According to r²SCAN+rVV10, Ga<sub>2</sub>Se<sub>5</sub> (C2/m) has an elastic constant (C46) of -1.3 GPa.
At the DFT-r2SCAN level, YGaTeO6 (P-31c) shows an elastic constant (C11) of 302 GPa, an elastic constant (C12) of 134 GPa, an elastic constant (C13) of 103 GPa, an elastic constant (C33) of 204 GPa, an elastic constant (C44) of 86.1 GPa and an elastic constant (C15) of 26.9 GPa.
At the r²SCAN+rVV10 level, Cs<sub>2</sub>Te (Pnma) shows an elastic constant (C44) of 5.1 GPa, an elastic constant (C55) of 6.7 GPa and an elastic constant (C66) of 6.6 GPa.
According to DFT-r2SCAN, CsBS<sub>3</sub>O<sub>11</sub> (P2<sub>1</sub>/c) has an elastic constant (C46) of -0.3 GPa.
According to DFT-r2SCAN, Sr<sub>5</sub>Zn<sub>3</sub> (I4/mcm) has an elastic constant (C11) of 35.9 GPa, an elastic constant (C12) of 12.2 GPa, an elastic constant (C13) of 16.6 GPa, an elastic constant (C33) of 33.2 GPa, an elastic constant (C44) of 13.3 GPa and an elastic constant (C66) of 11.4 GPa.
At the DFT-r2SCAN level, Fe<sub>3</sub>Rh<sub>4</sub>Zn (R-3m) shows an elastic constant (C11) of 366 GPa, an elastic constant (C12) of 143 GPa, an elastic constant (C13) of 127 GPa, an elastic constant (C33) of 377 GPa, an elastic constant (C44) of 93.3 GPa and an elastic constant (C14) of -20.3 GPa.
According to DFT-r2SCAN, YScIrO6 (P-31c) has an elastic constant (C11) of 272 GPa, an elastic constant (C12) of 132 GPa, an elastic constant (C13) of 114 GPa, an elastic constant (C33) of 170 GPa, an elastic constant (C44) of 82.1 GPa and an elastic constant (C15) of 13.8 GPa.
According to r²SCAN+rVV10, Ag₂HgSnSeS₃ (Cm, #8) has an elastic constant (C11) of 81.2 GPa, an elastic constant (C12) of 32.7 GPa, an elastic constant (C13) of 49.7 GPa, an elastic constant (C22) of 66.0 GPa, an elastic constant (C23) of 42.4 GPa and an elastic constant (C33) of 63.5 GPa.
At the DFT-r2SCAN level, Ba<sub>5</sub>Sr<sub>7</sub> (C2/m) shows an elastic constant (C11) of 13.0 GPa, an elastic constant (C12) of 8.5 GPa, an elastic constant (C13) of 8.4 GPa, an elastic constant (C22) of 22.1 GPa, an elastic constant (C23) of -0.3 GPa and an elastic constant (C33) of 22.0 GPa.
According to DFT-r2SCAN, BaPdZn (P-6m2) has an elastic constant (C11) of 79.9 GPa, an elastic constant (C12) of 49.3 GPa, an elastic constant (C13) of 30.7 GPa, an elastic constant (C33) of 60.3 GPa and an elastic constant (C44) of 22.0 GPa.
At the DFT-r2SCAN level, CaIrZnGe2 (I-4m2) shows an elastic constant (C11) of 153 GPa, an elastic constant (C12) of 58.5 GPa, an elastic constant (C13) of 76.6 GPa, an elastic constant (C33) of 159 GPa, an elastic constant (C44) of 45.5 GPa and an elastic constant (C66) of 21.7 GPa.
According to DFT-r2SCAN, PtAuSb4 (P21/c) has an elastic constant (C11) of 178 GPa, an elastic constant (C12) of 52.8 GPa, an elastic constant (C13) of 53.9 GPa, an elastic constant (C22) of 180 GPa, an elastic constant (C23) of 55.4 GPa and an elastic constant (C33) of 179 GPa.
At the DFT-r2SCAN level, CuAuSe<sub>3</sub> (Pnma) shows an elastic constant (C44) of 6.5 GPa, an elastic constant (C55) of 14.3 GPa and an elastic constant (C66) of 27.2 GPa.
At the DFT-r2SCAN level, Y<sub>4</sub>Ni<sub>2</sub>GaGe<sub>4</sub> (C2/m) shows an elastic constant (C11) of 168 GPa, an elastic constant (C12) of 76.8 GPa, an elastic constant (C13) of 40.0 GPa, an elastic constant (C22) of 184 GPa, an elastic constant (C23) of 54.4 GPa and an elastic constant (C33) of 174 GPa.
According to DFT-r2SCAN, La2SiO5 (C2/c) has an elastic constant (C11) of 119 GPa, an elastic constant (C12) of 34.0 GPa, an elastic constant (C13) of 62.7 GPa, an elastic constant (C22) of 123 GPa, an elastic constant (C23) of 28.6 GPa and an elastic constant (C33) of 185 GPa.
At the r²SCAN+U level, TiV<sub>3</sub>O<sub>9</sub> (Cc) shows an elastic constant (C46) of 1.1 GPa.
At the r²SCAN+rVV10 level, BaIrAs (P213) shows an elastic constant (C11) of 119 GPa, an elastic constant (C12) of 77.5 GPa and an elastic constant (C44) of 34.9 GPa.
According to DFT-r2SCAN, Ti<sub>2</sub>NbPt<sub>3</sub> (Imma) has an elastic constant (C11) of 286 GPa, an elastic constant (C12) of 162 GPa, an elastic constant (C13) of 191 GPa, an elastic constant (C22) of 373 GPa, an elastic constant (C23) of 164 GPa and an elastic constant (C33) of 290 GPa.
According to DFT-r2SCAN, Nb<sub>12</sub>SnSb<sub>3</sub> (Pmmm) has an elastic constant (C11) of 313 GPa, an elastic constant (C12) of 114 GPa, an elastic constant (C13) of 110 GPa, an elastic constant (C22) of 312 GPa, an elastic constant (C23) of 111 GPa and an elastic constant (C33) of 313 GPa.
According to DFT-r2SCAN, Na<sub>2</sub>ZnSiO<sub>4</sub> (Pc) has an elastic constant (C44) of 48.9 GPa, an elastic constant (C55) of 49.4 GPa, an elastic constant (C66) of 23.8 GPa, an elastic constant (C15) of 1.2 GPa, an elastic constant (C25) of 2.3 GPa and an elastic constant (C35) of -2.3 GPa.
According to r²SCAN+U, CoInF<sub>6</sub> (P-1) has an elastic constant (C11) of 53.0 GPa, an elastic constant (C12) of -2.6 GPa, an elastic constant (C13) of 27.8 GPa, an elastic constant (C22) of 51.3 GPa, an elastic constant (C23) of 29.8 GPa and an elastic constant (C33) of 95.5 GPa.
According to DFT-r2SCAN, EuCuAs (P6<sub>3</sub>/mmc) has an elastic constant (C11) of 159 GPa, an elastic constant (C12) of 40.6 GPa, an elastic constant (C13) of 38.1 GPa, an elastic constant (C33) of 94.1 GPa and an elastic constant (C44) of 43.7 GPa.
According to DFT-r2SCAN, Ba3Pt2Sn4 (C2/m) has an elastic constant (C46) of -2.3 GPa.
At the DFT-r2SCAN level, Sc<sub>4</sub>Ru<sub>2</sub>RhSn (R-3m) shows an elastic constant (C11) of 203 GPa, an elastic constant (C12) of 108 GPa, an elastic constant (C13) of 89.1 GPa, an elastic constant (C33) of 214 GPa, an elastic constant (C44) of 54.6 GPa and an elastic constant (C14) of -13.9 GPa.